Computed values

At the r2SCAN+U and HSE06 level, orthorhombic ZnCo₃F₈ (#21) shows a highest electromechanical coupling k² in the thickness-shear mode of 0.1 %, a maximum effective transverse piezoelectric coefficient e_31,f of 0.04 C m⁻² and a maximum energy harvesting figure of merit of 0.04 GPa.

According to DFT-r2SCAN, Sr2InAlO5 (Cmc21) has a highest electromechanical coupling k² in the thickness-shear mode of 4.1 %, a maximum effective transverse piezoelectric coefficient e_31,f of 0.40 C m⁻² and a maximum energy harvesting figure of merit of 1.6 GPa.

At the r2SCAN+rVV10 and r2SCAN level, orthorhombic Cu₃TaTe₂Se₂ (#35) shows a highest electromechanical coupling k² in the thickness-shear mode of 1.0 %, a maximum effective transverse piezoelectric coefficient e_31,f of 0.16 C m⁻² and a maximum energy harvesting figure of merit of 0.37 GPa.

According to DFT-r2SCAN, tetragonal Zr₂Pt₂InSb (#122) has a highest electromechanical coupling k² in the thickness-shear mode of 0.0 %, a maximum effective transverse piezoelectric coefficient e_31,f of 0.05 C m⁻² and a maximum energy harvesting figure of merit of 0.01 GPa.

At the DFT-r2SCAN level, Ba2Lu2O5 (Ima2) shows a highest electromechanical coupling k² in the thickness-shear mode of 2.5 %, a maximum effective transverse piezoelectric coefficient e_31,f of 0.89 C m⁻² and a maximum energy harvesting figure of merit of 4.4 GPa.

At the DFT-r2SCAN level, triclinic ZnGa₂Se₃S (#1) shows a highest electromechanical coupling k² in the thickness-shear mode of 0.2 %, a maximum effective transverse piezoelectric coefficient e_31,f of 0.09 C m⁻² and a maximum energy harvesting figure of merit of 0.09 GPa.

According to DFT-r2SCAN, monoclinic AgZnGaS₃ (#8) has a highest electromechanical coupling k² in the thickness-shear mode of 2.0 %, a maximum effective transverse piezoelectric coefficient e_31,f of 0.28 C m⁻² and a maximum energy harvesting figure of merit of 0.9 GPa.